DFT results

Task: estimate the r2SCAN+rVV10 result for La2ZnSnSe5 in Cmc21, No. 36.
Answer: conduction-band density-of-states effective mass 1.7 m_e, CB effective density of states at 300 K 5.5e+19 per cm³, energy difference between the first and second conduction bands 0.09 eV, valence-band hole effective mass 0.68 m_e, valence band DOS mass 1.0 m_e and effective density of states in the valence band at 300 K 2.6e+19 per cm³

Task: estimate the r2SCAN+rVV10 result for CdZn2Te3 in Cc, No. 9 (at 300 kelvin).
Answer: force from third-order IFCs as % of that from second-order IFCs at classical thermal displacements 22, % of heat-carrying phonon scattering from 4ph processes 18 and percent of lattice heat conduction due to interband phonon tunneling 2

Q: What does DFT-HSE06 give for a vacancy of In next to a vacancy of O in bixbyite In2O3 in Ia-3?
A: The metastable transition level ε(+/0) measured from the VBM is 1.47 eV, the metastable transition level ε(+/0) measured down from the CBM is 1.14 eV, the metastable transition level ε(0/-) measured from the VBM is 1.39 eV and the metastable transition level ε(0/-) measured down from the CBM is 1.21 eV.

Q: What does DFT-HSE06 give for CsKCN2 in Cm, No. 8?
A: The calculated smallest valence-to-conduction band separation at the same k-point is 4.00 eV and the bandgap calculated with spin–orbit coupling (SOC) is 3.97 eV.

Q: What does r2SCAN+rVV10 give for CsLiB2Br8 in R-3, No. 148?
A: The electron effective mass in the ab plane is 1.1 m_e and the effective electron mass in the c direction is 26 m_e.

Q: What does DFT-r2SCAN give for HfZrAg4 in P4/mmm?
A: The ε_2^inter(3 eV) is 9.4 and the ε_2^inter(5 eV) is 9.2.

Task: estimate the DFT-r2SCAN result for defect chalcopyrite CdIn2Te4.
Answer: refractive index n_⊥ for polarisation normal to c 2.906 and refractive index for light polarized along the c axis 2.910

Task: estimate the DFT-HSE06 result for a nitrogen atom occupying an oxygen lattice site in InSiO3 in P-31m, No. 162.
Answer: transition level ε(0/-) measured from the VBM 2.03 eV and transition level ε(0/-) measured down from the CBM 2.32 eV

Q: What does DFT-r2SCAN give for CuCrS2 in R3m, No. 160?
A: The energy above the convex hull is 10 meV/atom, the energy of cohesion is 4.09 eV per atom and the ρ is 4.57 g/cc.

Task: estimate the DFT-r2SCAN result for Au12In5Si2 in C2/m, No. 12.
Answer: average volume per atom 19.5 Å^3/atom

Task: estimate the DFT-r2SCAN result for Sr2PtAg3Sn4 in P-4m2, No. 115.
Answer: ρ 7.77 g/cc

Task: estimate the DFT-r2SCAN result for CsAu3Si in C2/m, No. 12.
Answer: electron occupation of the 5p subshell per cesium atom 6.0, occupied Cs 5p band centre relative to E_F -10.13 eV, electron occupation of the 5d subshell per gold atom 9.7, occupied Au 5d band centre relative to E_F -4.76 eV, electron occupation of the 3p subshell per silicon atom 3.3 and occupied Si 3p band centre relative to E_F -3.80 eV